Computed values

Within PET-MAD-S 1.6 (machine-learned potential), PdTe2 (P-3m1) (-2.4% biaxial strain in the (0001) plane) (remark: without LO-TO splitting) is found to have an ω_max(Γ) of 181 cm-1.

Within SevenNet-0 (machine-learned potential), the bismuth phosphate (001) surface (No. 63) (3.6 Å thick film) is found to have an E_surf of 0.31 J m⁻².

Within DFT-PBE, Al3P2As (No. 156) is found to have a hole conductivity effective mass (directional harmonic mean) of 0.308 m_e, a polycrystalline shear modulus in the Voigt-Reuss-Hill approximation of 44.31 GPa, a VRH-averaged elastic modulus E of 111.6 GPa, a single-crystal elastic constant C11 of 144.4 GPa and a single-crystal elastic constant C12 of 48.02 GPa.

Within r²SCAN+U, TlV(SO4)2 (C2/m) is found to have a mean atomic volume of 14.6 Å³ per atom.